First-principles data

scandium indium nitride Sc2InN3 (space group P-3m1, #164) by MACE-MPA-0 (machine-learned potential) -> volume of the unit cell 72.02 Å³, number of formula units Z 1
indium gallium zinc oxide InGaZnO4 (space group R3m, #160) by MACE-MPA-0+D3(BJ) (machine-learned potential) -> volume of the unit cell (hexagonal axes) 251.7 Å³, number of formula units Z 3
TiSnSe2S (space group Pnma, #62) by HSE06+D3 -> volume of the unit cell 445.0 Å³, number of atoms in the cell 20
silver tantalum sulfide Ag3TaS4 (space group Pmn21, #31) by DFT-r2SCAN -> volume of the unit cell 375.2 Å³, number of formula units Z 2
Ge8SiC (space group Imm2, #44) by GFN1-xTB (tight binding) -> volume of the unit cell (Z = 2) 431.6 Å³
In4Al3As2P5 (space group R3m, #160) by DFT-HSE06 -> volume of the unit cell (hexagonal axes, Z = 3) 1013 Å³
HfRuSn intermetallic (space group F-43m, #216) by PET-OMat-S (machine-learned potential) -> volume of the unit cell 255.9 Å³, number of formula units Z 4
Ag3SbO3 (space group I-43m, #217) by SevenNet-l3i5 (machine-learned potential) -> volume of the unit cell (56 atoms) 912.4 Å³, volume per atom 16.29 Å³
Al2B2N2SbAs (space group Cm, #8) by HISS -> volume of the unit cell 210.2 Å³, number of formula units Z 2
1T-HfTe2 (space group P-3m1) by r2SCAN+rVV10 -> volume of the unit cell (Z = 1) 92.73 Å³, volume per atom 30.91 Å³
HgTiO3 (space group Imma) by CHGNet 0.3.0 (machine-learned potential) -> volume of the unit cell 234.6 Å³, number of atoms in the cell 20
HfNb3CN2 (space group Imm2, #44) by r2SCAN+rVV10 -> volume of the unit cell 173.9 Å³, number of atoms in the cell 14, volume per atom 12.42 Å³
KMn4AsSe3 (space group C2/m) by r2SCAN+rVV10 -> volume of the unit cell (36 atoms) 845.3 Å³
Cd6TeS2Se3 (space group Cm) by DFT-PBE -> volume of the unit cell (Z = 2) 667.5 Å³
Zr4AlN3 (space group P63/mmc) by DFT-PBEsol -> volume of the unit cell 222.9 Å³, number of formula units Z 2, volume per atom 13.93 Å³
Co3Zn4 intermetallic (space group R-3m, #166) by DFT-r2SCAN -> volume of the unit cell (hexagonal axes, Z = 3) 260.6 Å³
Sr4GeSi3O8(OH)8 (space group P1, #1) by DFT-r2SCAN -> volume of the unit cell (32 atoms) 353.3 Å³
Ba2WS5 (space group P21/c) by DFT-r2SCAN -> volume of the unit cell 962.2 Å³, number of atoms in the cell 32
TiGe2O6 (space group C222, #21) by r2SCAN+rVV10 -> volume of the unit cell (18 atoms) 314.6 Å³
Ga2Al4AsP5 (space group P3m1, #156) by PET-OMAD-S (machine-learned potential) -> volume of the unit cell 248.9 Å³, number of atoms in the cell 12, volume per atom 20.74 Å³
Pb4HgSTe4 (space group R3m, #160) by PET-OMAD-S (machine-learned potential) -> volume of the unit cell (hexagonal axes) 1206 Å³, number of formula units Z 3
Ga2NP (space group Cm, #8) by PET-MAD-S 1.6 (machine-learned potential) -> volume of the unit cell (Z = 6) 369.3 Å³
Al6N5As (space group P3m1, #156) by PET-OMat-S (machine-learned potential) -> volume of the unit cell (Z = 1) 150.6 Å³, volume per atom 12.55 Å³
MgCu2SnTe4 (space group P-42m) by DFT-PBEsol -> volume of the unit cell (Z = 1) 234.4 Å³